Simulation summary

At the r2SCAN+rVV10 level, La8SbAs3Te4 [R-3m, no. 166] shows a La 5d contribution to N(E_F) in states per eV per La atom of 0.63, a La 4f contribution to N(E_F) in states per eV per La atom of 0.098, a Sb 5s contribution to N(E_F) in states per eV per Sb atom of 0.002, a Sb 5p contribution to N(E_F) in states per eV per Sb atom of 0.077, an As 4s contribution to N(E_F) in states per eV per As atom of 0.002 and an As 4p contribution to N(E_F) in states per eV per As atom of 0.055.

At the DFT (r2SCAN) level, BaF [I-43m, no. 217] shows an average volume of barium atoms by Bader partitioning of 52.0 Å³ and an average volume of fluorine atoms by Bader partitioning of 16.3 Å³.